Crystal & Symmetry & Functional & Result \\
\hline
La$_4$Au$_3$Zn$_4$Si$_3$ & Amm2 & r2SCAN meta-GGA & unit cell volume 617.7 Å³; number of atoms in the cell 28 \\
Pb$_3$S$_2$Se & C2/c & r2SCAN meta-GGA & unit cell volume 662.5 Å³; number of atoms in the cell 24 \\
AlB$_5$P$_6$ & Amm2 & r2SCAN+rVV10 & unit cell volume 417.4 Å³; number of formula units Z 2 \\
Hf3Cu4Sn4 & I-42m & r2SCAN meta-GGA & unit cell volume (22 atoms) 457.4 Å³ \\
ZrTe4 & I41/amd & r2SCAN meta-GGA & unit cell volume (Z = 4) 627.0 Å³; volume per atom 31.35 Å³ \\
InGaMgO4 & R3m & RPBE & unit cell volume (hexagonal axes) 263.3 Å³; number of formula units Z 3; volume per atom 12.54 Å³ \\
ordered In$_{0.5}$Al$_{0.5}$N & P3m1 & HSE06 hybrid DFT & unit cell volume 51.40 Å³; number of atoms in the cell 4 \\
gamma-CuBr & F-43m & r2SCAN meta-GGA & unit cell volume 181.0 Å³; number of formula units Z 4 \\
In$_2$CoNiSn$_2$ & R3m & PET-MAD-S 1.6 (machine-learned potential) & unit cell volume (hexagonal axes, 18 atoms) 348.0 Å³; volume per atom 19.33 Å³ \\
TiCr$_2$B$_4$ & Immm & MACE-MPA-0 (machine-learned potential) & unit cell volume 118.1 Å³; number of atoms in the cell 14; volume per atom 8.433 Å³ \\
Y3InN4 & Pmmm & r2SCAN meta-GGA & unit cell volume (8 atoms) 113.7 Å³ \\
AuS2Cl & C2221 & HSE06+D3 & unit cell volume (Z = 4) 403.2 Å³ \\
BaMgAlSn$_2$ & I-4m2 & HSE06 hybrid DFT & unit cell volume (Z = 2) 283.0 Å³ \\
CaAlSi & I4$_1$md & DFT (PBEsol) & unit cell volume 258.1 Å³; number of atoms in the cell 12; volume per atom 21.51 Å³ \\
FeO (iron(II) oxide) & I4$_1$/acd & r2SCAN+U & unit cell volume (Z = 16) 385.6 Å³ \\
Ti3Al5 & Pmmm & PET-OMAD-S (machine-learned potential) & unit cell volume (8 atoms) 125.0 Å³; volume per atom 15.63 Å³ \\
LaTh$_4$As$_5$ & C2/m & r2SCAN meta-GGA & unit cell volume (Z = 2) 551.6 Å³ \\
cubic potassium cadmium fluoride & - & DFT (PBEsol) & unit cell volume (Z = 1) 85.01 Å³ \\
Hf$_3$Zr$_3$NiSn$_2$ & P-62m & r2SCAN meta-GGA & unit cell volume (Z = 1) 190.0 Å³ \\
SbGa2N3 & P3m1 & DFT-LDA & unit cell volume 153.3 Å³; number of atoms in the cell 12 \\
CsAlF$_4$ (cesium tetrafluoroaluminate) & P-62m & r2SCAN meta-GGA & unit cell volume 288.4 Å³; number of formula units Z 3 \\
Zr2Rh & I4/mmm & SevenNet-0 (machine-learned potential) & unit cell volume (6 atoms) 117.3 Å³; volume per atom 19.55 Å³ \\
WTiC$_2$ & P-4m2 & DFT (PBEsol) & unit cell volume (Z = 1) 50.82 Å³ \\
MgCu2GeSe4 & I-42m & PET-OMat-S (machine-learned potential) & unit cell volume 372.4 Å³; number of atoms in the cell 16 \\